A vacancy on the O sublattice in Zr3GeO8 (space group #121) (8i site at (0.21, 0.21, 0.41)) was studied in r2SCAN with HSE06 band edges (remark: further charges may be stable), where its emission FWHM at 300 K for electron capture in charge state +1 equals 0.68 eV.

Within r2SCAN with HSE06 band edges, Si replacing O in cubic yttria (space group #206) is found to have a full width at half maximum of the emission band at 300 K for hole capture at charge +3 of 0.61 eV.

Si replacing Sb in lithium orthoantimonate (space group #13) was studied in r2SCAN with HSE06 band edges, where its emission FWHM at 300 K for electron capture in charge state 0 equals 0.86 eV.

N replacing O in strontium orthogermanate (space group #70) was studied in r2SCAN with HSE06 band edges, where its full width at half maximum of the emission band at 300 K for hole capture at charge -1 equals 0.62 eV.

Within r2SCAN with HSE06 band edges, Ti replacing Ta in double perovskite strontium yttrium tantalate (remark: further charges may be stable) is found to have an emission FWHM at 300 K for electron capture in charge state 0 of 0.70 eV.

Within r2SCAN with HSE06 band edges, a vacancy on the Y sublattice in Y6TeO12 (space group #148) (remark: further charges may be stable) is found to have an emission FWHM at 300 K for electron capture in charge state -2 of 0.71 eV.

Within r2SCAN with HSE06 band edges, Sb replacing Ge in SnMg2GeP4 (space group #82) is found to have a full width at half maximum of the emission band at 300 K for hole capture at charge 0 of 0.28 eV.

Nd replacing Zr in ZrHf3O8 (space group #1) was studied in r2SCAN with HSE06 band edges, where its emission FWHM at 300 K for electron capture in charge state 0 equals 0.75 eV.